DFT results

Rb4SnSiSe6 [P1, no. 1] / r2SCAN+rVV10 / zz component of the Sn electric-field-gradient tensor in its principal axis system: -12.1 ×10²¹ V/m² / EFG asymmetry parameter η at the Sn site: 0.84 / zz component of the Si electric-field-gradient tensor in its principal axis system: -3.16 ×10²¹ V/m² / EFG asymmetry parameter η at the Si site: 0.79
Ti6GaC4 [Cmcm, no. 63] / r2SCAN meta-GGA / zz component of the Ga electric-field-gradient tensor in its principal axis system: 4.42 ×10²¹ V/m² / EFG asymmetry parameter η at the Ga site: 0.03 / modulus of the gallium nuclear quadrupole coupling e²Qq/h: 18.3 MHz / maximum gallium nuclear quadrupole resonance (NQR) frequency: 9.14 MHz
SrCa8Sb6 [R-3, no. 148] / r2SCAN+rVV10 / zz component of the Sr electric-field-gradient tensor in its principal axis system: 1.16 ×10²¹ V/m² / EFG asymmetry parameter η at the Sr site: 0.00 / modulus of the strontium nuclear quadrupole coupling e²Qq/h: 8.55 MHz / maximum strontium nuclear quadrupole resonance (NQR) frequency: 1.42 MHz / zz component of the Sb electric-field-gradient tensor in its principal axis system: -2.66 ×10²¹ V/m² / EFG asymmetry parameter η at the Sb site: 0.85
Ba2SrGe2 [Immm, no. 71] / r2SCAN meta-GGA / zz component of the Ba electric-field-gradient tensor in its principal axis system: -3.83 ×10²¹ V/m² / EFG asymmetry parameter η at the Ba site: 0.35 / modulus of the barium nuclear quadrupole coupling e²Qq/h: 21.8 MHz / maximum barium nuclear quadrupole resonance (NQR) frequency: 11.1 MHz / zz component of the Sr electric-field-gradient tensor in its principal axis system: 16.1 ×10²¹ V/m² / EFG asymmetry parameter η at the Sr site: 0.18
UOBr4 [I4/m, no. 87] / r2SCAN+rVV10 / zz component of the U electric-field-gradient tensor in its principal axis system: -24.0 ×10²¹ V/m² / EFG asymmetry parameter η at the U site: 0.00 / zz component of the O electric-field-gradient tensor in its principal axis system: 2.98 ×10²¹ V/m² / EFG asymmetry parameter η at the O site: 0.00 / modulus of the oxygen nuclear quadrupole coupling e²Qq/h: 1.85 MHz / maximum oxygen nuclear quadrupole resonance (NQR) frequency: 0.554 MHz
Y2Pd4GaSi3 [P-4m2, no. 115] / r2SCAN meta-GGA / zz component of the Y electric-field-gradient tensor in its principal axis system: 3.04 ×10²¹ V/m² / EFG asymmetry parameter η at the Y site: 0.39 / zz component of the Ga electric-field-gradient tensor in its principal axis system: -5.09 ×10²¹ V/m² / EFG asymmetry parameter η at the Ga site: 0.00 / modulus of the gallium nuclear quadrupole coupling e²Qq/h: 21.1 MHz / maximum gallium nuclear quadrupole resonance (NQR) frequency: 10.5 MHz
DyCo4B [P6/mmm, no. 191] / r2SCAN meta-GGA / zz component of the B electric-field-gradient tensor in its principal axis system: -0.50 ×10²¹ V/m² / EFG asymmetry parameter η at the B site: 0.44 / modulus of the boron nuclear quadrupole coupling e²Qq/h: 0.493 MHz / maximum boron nuclear quadrupole resonance (NQR) frequency: 0.254 MHz
V2RuRh9 [P4/mmm] / r2SCAN meta-GGA / zz component of the V electric-field-gradient tensor in its principal axis system: -0.46 ×10²¹ V/m² / EFG asymmetry parameter η at the V site: 0.00 / modulus of the vanadium nuclear quadrupole coupling e²Qq/h: 0.574 MHz / maximum vanadium nuclear quadrupole resonance (NQR) frequency: 0.123 MHz / zz component of the Ru electric-field-gradient tensor in its principal axis system: -0.98 ×10²¹ V/m² / EFG asymmetry parameter η at the Ru site: 0.00
HfNi3Zn9 [C2/m, no. 12] / r2SCAN meta-GGA / zz component of the Hf electric-field-gradient tensor in its principal axis system: 10.3 ×10²¹ V/m² / EFG asymmetry parameter η at the Hf site: 0.79 / modulus of the hafnium nuclear quadrupole coupling e²Qq/h: 840 MHz / maximum hafnium nuclear quadrupole resonance (NQR) frequency: 168 MHz
RbP2IO8 [C2/m] / r2SCAN meta-GGA / zz component of the I electric-field-gradient tensor in its principal axis system: -14.6 ×10²¹ V/m² / EFG asymmetry parameter η at the I site: 0.13 / modulus of the iodine nuclear quadrupole coupling e²Qq/h: 242 MHz / maximum iodine nuclear quadrupole resonance (NQR) frequency: 72.4 MHz
La5RuAg [C2/c, no. 15] / r2SCAN meta-GGA / zz component of the Ru electric-field-gradient tensor in its principal axis system: -14.2 ×10²¹ V/m² / EFG asymmetry parameter η at the Ru site: 0.79 / modulus of the ruthenium nuclear quadrupole coupling e²Qq/h: 158 MHz / maximum ruthenium nuclear quadrupole resonance (NQR) frequency: 43.2 MHz / zz component of the Ag electric-field-gradient tensor in its principal axis system: -4.68 ×10²¹ V/m² / EFG asymmetry parameter η at the Ag site: 0.70
CaCuScTe3 [C2/m, no. 12] / r2SCAN+rVV10 / zz component of the Ca electric-field-gradient tensor in its principal axis system: -1.62 ×10²¹ V/m² / EFG asymmetry parameter η at the Ca site: 0.33 / modulus of the calcium nuclear quadrupole coupling e²Qq/h: 1.60 MHz / maximum calcium nuclear quadrupole resonance (NQR) frequency: 0.338 MHz / zz component of the Cu electric-field-gradient tensor in its principal axis system: 1.19 ×10²¹ V/m² / EFG asymmetry parameter η at the Cu site: 0.50
Sc3Mg4Al [Immm, no. 71] / r2SCAN meta-GGA / zz component of the Al electric-field-gradient tensor in its principal axis system: -0.70 ×10²¹ V/m² / EFG asymmetry parameter η at the Al site: 0.53 / modulus of the aluminum nuclear quadrupole coupling e²Qq/h: 2.48 MHz / maximum aluminum nuclear quadrupole resonance (NQR) frequency: 0.710 MHz
caesium uranyl chloride [C2/m, no. 12] / r2SCAN+rVV10 / zz component of the O electric-field-gradient tensor in its principal axis system: 0.45 ×10²¹ V/m² / EFG asymmetry parameter η at the O site: 1 / modulus of the oxygen nuclear quadrupole coupling e²Qq/h: 0.279 MHz / maximum oxygen nuclear quadrupole resonance (NQR) frequency: 0.074 MHz / zz component of the Cl electric-field-gradient tensor in its principal axis system: -5.74 ×10²¹ V/m² / EFG asymmetry parameter η at the Cl site: 0.79
Ti3Au4Al2 [P-3m1] / r2SCAN meta-GGA / zz component of the Al electric-field-gradient tensor in its principal axis system: -0.82 ×10²¹ V/m² / EFG asymmetry parameter η at the Al site: 0.00 / modulus of the aluminum nuclear quadrupole coupling e²Qq/h: 2.92 MHz / maximum aluminum nuclear quadrupole resonance (NQR) frequency: 0.875 MHz
ScHfFeCu [P4mm, no. 99] / r2SCAN meta-GGA / zz component of the Sc electric-field-gradient tensor in its principal axis system: -0.73 ×10²¹ V/m² / EFG asymmetry parameter η at the Sc site: 0.00 / modulus of the scandium nuclear quadrupole coupling e²Qq/h: 3.86 MHz / maximum scandium nuclear quadrupole resonance (NQR) frequency: 0.828 MHz / zz component of the Hf electric-field-gradient tensor in its principal axis system: 8.96 ×10²¹ V/m² / EFG asymmetry parameter η at the Hf site: 0.00
Ti4Nb4Pt [Fmmm, no. 69] / r2SCAN meta-GGA / zz component of the Nb electric-field-gradient tensor in its principal axis system: -4.65 ×10²¹ V/m² / EFG asymmetry parameter η at the Nb site: 0.77 / modulus of the niobium nuclear quadrupole coupling e²Qq/h: 36.0 MHz / maximum niobium nuclear quadrupole resonance (NQR) frequency: 5.71 MHz
CsPd2Te3 [P-3m1, no. 164] / r2SCAN+rVV10 / zz component of the Cs electric-field-gradient tensor in its principal axis system: -3.58 ×10²¹ V/m² / EFG asymmetry parameter η at the Cs site: 0.00 / modulus of the cesium nuclear quadrupole coupling e²Qq/h: 0.297 MHz / maximum cesium nuclear quadrupole resonance (NQR) frequency: 0.064 MHz / zz component of the Te electric-field-gradient tensor in its principal axis system: -11.9 ×10²¹ V/m² / EFG asymmetry parameter η at the Te site: 0.52
Sc4HfP5 [Immm, no. 71] / r2SCAN meta-GGA / zz component of the Hf electric-field-gradient tensor in its principal axis system: -3.95 ×10²¹ V/m² / EFG asymmetry parameter η at the Hf site: 0.96 / modulus of the hafnium nuclear quadrupole coupling e²Qq/h: 322 MHz / maximum hafnium nuclear quadrupole resonance (NQR) frequency: 62.1 MHz
SrHCl3 [P21/c] / r2SCAN meta-GGA / zz component of the Sr electric-field-gradient tensor in its principal axis system: -2.94 ×10²¹ V/m² / EFG asymmetry parameter η at the Sr site: 0.79 / modulus of the strontium nuclear quadrupole coupling e²Qq/h: 21.7 MHz / maximum strontium nuclear quadrupole resonance (NQR) frequency: 3.43 MHz / zz component of the H electric-field-gradient tensor in its principal axis system: 1.44 ×10²¹ V/m² / EFG asymmetry parameter η at the H site: 0.01
Bi3P [R3m] / r2SCAN+rVV10 / zz component of the P electric-field-gradient tensor in its principal axis system: -2.99 ×10²¹ V/m² / EFG asymmetry parameter η at the P site: 0.00
AmZnPO [R-3m, no. 166] / r2SCAN meta-GGA / zz component of the O electric-field-gradient tensor in its principal axis system: -0.78 ×10²¹ V/m² / EFG asymmetry parameter η at the O site: 0.00 / modulus of the oxygen nuclear quadrupole coupling e²Qq/h: 0.482 MHz / maximum oxygen nuclear quadrupole resonance (NQR) frequency: 0.145 MHz
MnCoSn4 [I422, no. 97] / r2SCAN meta-GGA / zz component of the Mn electric-field-gradient tensor in its principal axis system: -2.75 ×10²¹ V/m² / EFG asymmetry parameter η at the Mn site: 0.00 / modulus of the manganese nuclear quadrupole coupling e²Qq/h: 22.0 MHz / maximum manganese nuclear quadrupole resonance (NQR) frequency: 6.59 MHz / zz component of the Co electric-field-gradient tensor in its principal axis system: -2.50 ×10²¹ V/m² / EFG asymmetry parameter η at the Co site: 0.00
Lu2TlC [P63/mmc, no. 194] / r2SCAN meta-GGA / zz component of the C electric-field-gradient tensor in its principal axis system: 0.54 ×10²¹ V/m² / EFG asymmetry parameter η at the C site: 0.00